Computed values

## B₃Na₂O₆Rb [Cc]
DFT-r2SCAN results
remark: without LO-TO splitting
ω_max(Γ): 1559 cm⁻¹

## F₉RbTi₂ [C2/c]
r2SCAN, of the electrons alone, at long wavelengths results
refractive index n: 1.486
birefringence Δn: 0.025

## ordered Sc₀.₅Ga₀.₅N [P3m1], constrained to the ScInN₂ lattice
DFT-PBEsol results
calculated VBM–CBM gap: 1.5 eV

## Nb2TiC3 [P-3m1]
DFT-PBEsol results
C33: 540.0 GPa
C44: 234.0 GPa
polarization-averaged intraband plasma energy: 6.183 eV
ωp (basal plane): 6.111 eV
unscreened plasma frequency along c: 6.324 eV
bulk resistivity × MFP, directional mean: 9.024 10⁻¹⁶ Ω m²

## ordered Zr₀.₅Ti₀.₅N [P4/mmm], 1/1 superlattice
DFT-PBE results
volume: 11 Å3/atom

## Sr2Pt3O8 [C2/m]
DFT-r2SCAN results
total magnetic moment per atom: 0.0 μB/atom

## FeGaLa₂N₄ [C2]
r2SCAN+rVV10 results
volume: 14 Å3/atom

## Ag₂AuSn [P3m1]
DFT (LDA) results
formation enthalpy: 0.1 eV per atom

## BH₄Li [F-43m]
r2SCAN+D4 results
calculated minimum direct band gap: 7.10 eV

## epsilon-GaSe
an optimally tuned hybrid (PBE-based) results
tuned short-range Hartree–Fock exchange fraction: 31.2 %
mean-square spread of the Wannier orbital chosen for optimal tuning: 2.69 Å²

## ClO₃Rb [R3m]
DFT-r2SCAN results
highest zone-centre vibrational wavenumber excluding the longitudinal-optical (LO) shift: 945 cm⁻¹
frequency of the most intense Raman mode in the 700–1400 cm⁻¹ range: 938 cm⁻¹
scattering efficiency S of the strongest band at Raman shifts from 700 to 1400 cm⁻¹: 114.2 10⁻⁹ per cm and steradian
total Raman scattering efficiency in the 700–1400 cm⁻¹ range (excluding LO modes): 156.4 10⁻⁹ per cm and steradian
integrated intensity of the strongest Raman peak between 700 and 1400 cm⁻¹ relative to the whole spectrum: 44 %

## BrF₃Zn₂ [P2₁]
DFT-r2SCAN results
Fröhlich electron–LO-phonon coupling constant α for the conduction band: 3.65
electron Fröhlich polaron binding energy E_pol: 112.4 meV
Fröhlich coupling constant for holes: 9.05
mean LO-phonon energy ELO: 29 meV
clamped-ion dielectric constant ε∞ for polaron modeling: 2.62
static relative permittivity εs entering the polaron model: 7.5

## C₅HfTa₄ [I4/m]
DFT-r2SCAN results
formation enthalpy: -0.8 eV per atom

## Be-doped BP (10^20.4 cm⁻³) grown at 900 °C with an anion share of 0.6
VASP (PBEsol) results
log₁₀ of the free-hole density nh in cm⁻³: 20.40
acceptor energy level: 0.0710 eV
log10 of the number of compensating elementary charges per cm³: 17.61
supersaturation expressed as a chemical potential difference: 0.694 eV

## Sr2H3 [P63/mmc]
DFT-r2SCAN results
total magnetic moment per atom: 0.0 μB/atom

## Br₂Cl₂Cs₂Sr [I2₁2₁2₁]
r2SCAN+rVV10 results
total magnetic moment per atom: 0.0 μB/atom

## BLa₃N₄ [Pnma]
DFT-r2SCAN results
formation enthalpy: -1.5 eV per atom

## ordered In₀.₅Al₀.₅PSe₄ [P222]
optB86b-vdW results
ρ: 3.94 g/cm³

## trigonal BiO₄P
DFT-r2SCAN results
static dielectric constant κ: 21

## LiS₂Y [R-3m], constrained to the LiYSe₂ lattice
r2SCAN+rVV10 results
effective mass of electrons: 0.57 mₑ

## NaI [Fm-3m]
DFT-PBE results
bulk modulus B: 15 GPa
expt.: bulk modulus 15.1 GPa (rocksalt, 293 K)

## C₂Li₂MgO₆ [P-1], pair: Li Mg
a learned potential, in random cells that it relaxed and DFT didn't results
ordering energy E_ord calculated with an ML potential: 62 meV atom⁻¹

## ordered Hf₀.₇₅Ti₀.₂₅O₂ [Fmm2], Bi substitutional on Hf (BiHf) (8-fold site), site fraction 1/6
DFT-HSE06 results
remark: doubtful
net spin magnetisation per cell: 0.000 μ_B
maximum site-projected spin moment: 0.000 μ_B

## AuAg2Sb [P-3m1]
DFT-PBEsol results
volume: 19 Å3/atom